DFT results

Q: What does r²SCAN give for YAl (Cmcm, #63)?
A: The mean Bader basin volume (Y) is 18.9 Å³ and the mean Bader basin volume (Al) is 32.2 Å³.

Q: What does r²SCAN give for LaFeRhP2 (I-4m2, #119)?
A: The mean Bader basin volume (La) is 21.4 Å³, the mean Bader basin volume (Fe) is 11.4 Å³, the mean Bader basin volume (Rh) is 16.7 Å³ and the mean Bader basin volume (P) is 18.6 Å³.

Q: What does r²SCAN give for Na8VP4 (Fd-3m, #227)?
A: The mean Bader basin volume (Na) is 10.9 Å³, the mean Bader basin volume (V) is 11.6 Å³ and the mean Bader basin volume (P) is 48.7 Å³.

Task: estimate the r²SCAN+rVV10 result for C25H28N2O12S2 (P1).
Answer: mean Bader basin volume (C) 9.3 Å³, mean Bader basin volume (H) 5.4 Å³, mean Bader basin volume (O) 17.6 Å³, mean Bader basin volume (N) 13.4 Å³ and mean Bader basin volume (S) 5.6 Å³